Co2ZrSi2 (space group Fmmm, #69), neutral silicon monovacancy (V_Si), -1% biaxial strain in the (110) plane of the ordered structure, 25-atom supercell by r2SCAN meta-GGA → density of states within about 0.4 eV of the Fermi level 0.626 states/eV per atom
HfNbB4 (space group Pmmm, #47) by RPBE → density of states within about 0.4 eV of the Fermi level 0.242 states/eV per atom
pyrite-type FeTe2 (space group Pa-3, #205) by DFT-LDA (remark: doubtful) → density of states within about 0.4 eV of the Fermi level 0.287 states/eV per atom
WGeSi (space group Cm, #8) by r²SCAN+rVV10 → density of states within about 0.4 eV of the Fermi level 0.153 states/eV per atom
RuTa3O8 (space group R-3, #148), in the unit cell of RuIr3O8 by vdW-DF2 (remark: doubtful: the average over energy may be far from the value at the Fermi level itself, and can even change the other way) → density of states within about 0.4 eV of the Fermi level 0.407 states/eV per atom
ScPt (space group R-3m, #166) by DFT-LDA → density of states within about 0.4 eV of the Fermi level 0.644 states/eV per atom
Hf3TiC4 (space group Pmmm, #47), molybdenum incorporated on the titanium sublattice (Mo_Ti), 1 of 4 replaced by SCAN → density of states within about 0.4 eV of the Fermi level 0.198 states/eV per atom
Hf2TiN3 (space group I4/mmm, #139), niobium incorporated on the hafnium sublattice (Nb_Hf), 1 of 10 replaced by DFT (PBEsol) → density of states within about 0.4 eV of the Fermi level 0.356 states/eV per atom